Sn$_3$Cd$_3$Se$_2$Te$_4$ in Cm | rev-vdW-DF2 | unit cell volume (Z = 2): 684.2 Å³
Ca$_2$BiNbO$_6$ in P4/mmm | MACE-MPA-0 (machine-learned potential) | unit cell volume: 151.7 Å³ | number of formula units Z: 1
Ba$_2$Sr$_3$Al$_5$Sn in P-6m2 | r2SCAN | unit cell volume: 334.6 Å³ | number of formula units Z: 1
C$_4$H$_{10}$Se in P1 | rVV10 | unit cell volume: 277.8 Å³ | number of formula units Z: 2 | volume per atom: 9.261 Å³
SmYGe2 in Pmn21 | r2SCAN | unit cell volume: 187.0 Å³ | number of formula units Z: 2 | volume per atom: 23.38 Å³
Rb3TlNp2Se6 in C2/m | r2SCAN+rVV10 | unit cell volume: 775.2 Å³ | number of atoms in the cell: 24
V$_9$W$_4$As in P6$_3$/mmc | PBE | unit cell volume (28 atoms): 434.6 Å³ | volume per atom: 15.52 Å³
PbTaSe$_2$ in P-6m2 | BLYP | unit cell volume: 107.1 Å³ | number of formula units Z: 1 | volume per atom: 26.77 Å³
Li6O2(O2) in P2/m | r2SCAN | unit cell volume: 332.0 Å³ | number of formula units Z: 4 | volume per atom: 8.300 Å³
Li$_8$Sn in I4/mmm | r2SCAN | unit cell volume: 350.2 Å³ | number of formula units Z: 2
Zn$_2$VO$_4$ in Imma | r2SCAN | unit cell volume (Z = 4): 295.1 Å³
ScInGa$_2$O$_6$ in Cm | PBE | unit cell volume (Z = 2): 249.3 Å³
sulvanite Cu3NbSe4 in P-43m | PBE | unit cell volume (Z = 1): 187.4 Å³ | volume per atom: 23.43 Å³
WRu$_2$Pd in P4/mmm | MS2 | unit cell volume: 56.29 Å³ | number of formula units Z: 1
Fe3Ni in Fm-3m | r2SCAN | unit cell volume: 185.6 Å³ | number of formula units Z: 4
LiGaSb$_4$ in F222 | r2SCAN+rVV10 | unit cell volume (24 atoms): 687.1 Å³